First-principles data

trigonal ordered Mg0.5Zn0.5O (P3m1), substitutional Ag on the Mg site (AgMg) by r2SCAN, against HSE06's band edges → donor transition level below the conduction band minimum 2.74 eV, acceptor transition level relative to the valence band maximum 1.64 eV, energy separation between the deepest defect level and the nearest band edge 1.64 eV
ZrTaMo6 (Amm2) by r²SCAN (remark: doubtful) → average DOS within approximately ±0.2 eV of the Fermi level 0.490 states/eV per atom
BiFeO3 (R-3c) by r2SCAN+U → electron effective mass m* 0.68 m_e
hexagonal BaSr2In6 (P6/mmm) by r²SCAN → Ba 5d PDOS at E_F (states/eV/Ba atom) 0.62, Sr 4d PDOS at E_F (states/eV/Sr atom) 0.58, In 5s PDOS at E_F (states/eV/In atom) 0.006, In 5p PDOS at E_F (states/eV/In atom) 0.52
triclinic VCl5 (P-1) by r2SCAN+rVV10 → 45 component of the elastic stiffness tensor in Voigt notation -0.8 GPa, 46 component of the elastic stiffness tensor in Voigt notation -0.1 GPa, 56 component of the elastic stiffness tensor in Voigt notation 0.2 GPa
tetragonal SrS2 (I4/mcm), electrons by r2SCAN+SOC → 900 K Seebeck coefficient when doped to 1e+18 carriers per cubic centimeter -761 uV/K, 900 K Seebeck coefficient when doped to 1e+19 carriers per cubic centimeter -563 uV/K, 900 K Seebeck coefficient when doped to 1e+20 carriers per cubic centimeter -367 uV/K, 900 K Seebeck coefficient when doped to 1e+21 carriers per cubic centimeter -185 uV/K
NaCu5S3 (Cmcm) by r2SCANh → calculated minimum vertical gap between the valence and conduction bands 1.62 eV, volumetric mass density 4.76 g cm⁻³, formation energy ΔE_cp relative to the most competing phases 22 meV atom⁻¹; vs experiment: NaCu5S3 (P6322): optical gap 0.49 eV (hydrothermally synthesised, diffuse reflectance)
monoclinic HgCd2Te3 (Cc), at 300 K by r2SCAN+rVV10 → cubic anharmonicity of the forces at classical thermal amplitudes as a percentage of the harmonic term 25, % of heat-carrying phonon scattering from 4ph processes 34
L12 Ni3Sn by r²SCAN → interband contribution to ε_2 at 3 eV 8.7, interband contribution to ε_2 at 5 eV 8.6
triclinic CuZn3InS5 (P1), substitutional Mg on the Cu site (MgCu), site 1a at 0.5 0.87 0.4 by HSE06 (remark: further charges may be stable) → transition level ε(0/+1) measured from the VBM 2.14 eV, donor ionization energy (0/+1) 0.03 eV
BaCoNbO5 (C2/c) by r2SCAN+U shifted to the HSE06 gap → lowest photon energy with direct absorption coefficient α_dir ≥ 1 μm⁻¹ 2.77 eV, calculated offset of the absorption onset above the band gap 0.11 eV, lowest photon energy with direct absorption coefficient α_dir ≥ 10 μm⁻¹ 3.35 eV, direct absorption coefficient at 589 nm 0.00 per μm, theoretical maximum power conversion efficiency of a 0.5 μm thick solar cell from direct absorption 6.5 %
monoclinic MnInBr2Cl (P21/m) by r2SCAN+U+rVV10 shifted to the HSE06 gap → principal refractive index at 589 nm (20° from a) 2.11, n at 589 nm along the indicatrix axis 34° from the crystallographic c axis 2.15, index of refraction along b at a wavelength of 589 nm 2.19
RbSrCuF6 (Imma) by HSE06 → calculated minimum vertical gap between the valence and conduction bands 3.50 eV
monoclinic ZnSnSi2O7 (C2/c) by HSE06 → calculated maximum bandgap in the neighbourhood of the Fermi energy 4.879 eV, calculated occupied-unoccupied gap 4.879 eV
hexagonal Ba2CuAu (P63/mmc), +0.75% uniaxial strain along [1-100] by HSE06 → calculated E_g 0.00 eV
PaCo3P (I4mm) by r²SCAN → mean imaginary part of the interband dielectric function from 800 to 2500 nm 41
cubic HoAuSn (F-43m) by r²SCAN → E(VB) − E(VB−1) 0.00 eV
tetragonal Fe2CoB2 (P4/mbm), (101) surface, 3.8 Å film by HSE06 → calculated E_g 0.00 eV
orthorhombic CsBeCrSe3 (Cmcm), at 600 K by r2SCAN+rVV10 → phonon frequency below which 50% of the heat is carried 60 cm-1, phonon frequency below which 90% of the heat is carried 150 cm-1
V2GaC MAX phase, -1.5% biaxial strain in the (0001) plane by SevenNet-0 (machine-learned potential) → softest optical mode frequency at q = 0 (negative if unstable) 57.80 cm-1
orthorhombic C12H18F4O6 (P21212) by r2SCAN+rVV10 → electron effective mass m* 7.60 m_e
orthorhombic C12H12CdO6 (C2221) by r2SCAN+rVV10 → conduction-band density-of-states effective mass 4.5 m_e, N_c at 300 K 2.4e+20 cm^-3, energy difference between the first and second conduction bands 0.00 eV, m_h* 3.4 m_e, valence-band density-of-states effective mass 8.1 m_e, VB effective density of states at 300 K 5.8e+20 cm^-3
Rb2KBi2Cl9 (P321) by HSE06 → calculated minimum vertical gap between the valence and conduction bands 4.11 eV, bandgap calculated with spin–orbit coupling (SOC) 2.90 eV, calculated smallest same-k valence-to-conduction gap with SOC 3.10 eV
YPtSb(110)/SrN2O6(110) interface by r2SCAN+rVV10 → separation work 1.28 J m-2, shortest distance across the interface 2.09 Å, interfacial dipole energy -0.31 eV
Ti5Ge3 contact to Cd2SeTe(001) by r2SCAN with HSE06 band edges (remark: this method failed a lab check: a barrier's change between two contacts on one III–V crystal; this method failed a lab check: a barrier's change between two nitrides or other such compounds on Si or Ge) → n-SBH -0.193 eV, p-SBH 1.29 eV
triclinic K2VTe3 (P-1) by r2SCAN+rVV10 → mean atoms-in-molecules (AIM) charge on K 0.81 e, mean atoms-in-molecules (AIM) charge on V 1.16 e, mean atoms-in-molecules (AIM) charge on Te -0.93 e
NaSmP4O12 (P21/c) by r²SCAN → B/G ratio 1.45, P-wave velocity V_P 5.38 km/s, shear wave velocity 3.22 km/s, average speed of sound 3.57 km/s, θ_D 453 K, amorphous limit of the lattice thermal conductivity 1.2 W m⁻¹ K⁻¹
orthorhombic CrFe6Al5 (Cmmm) by r²SCAN → mean Cr Bader volume 11.4 Å3, mean Fe Bader volume 16.8 Å3, mean Al Bader volume 7.4 Å3
triclinic Al6AsP3Sb2 (P1) by PBEsol → softest optical mode frequency at q = 0 (negative if unstable) 65.26 cm-1
cubic NaSr6Mg23 (Fm-3m), (331) surface by r²SCAN → specific surface energy 0.65 J m-2
hexagonal CdTe (P63/m) by r2SCAN+rVV10 → conduction-band effective mass parallel to the ab plane 0.17 m_e, m_e* along c 0.12 m_e; vs experiment: CdTe (phase not stated): electron mass 0.096 m_e (conduction band minimum at k=0), electron mass 0.096 m_e (at Γ)
orthorhombic CsLiCdP2O7 (Pmc21) by r²SCAN → m_h* (∥ c) 5.7 m_e, effective hole mass parallel to b 14 m_e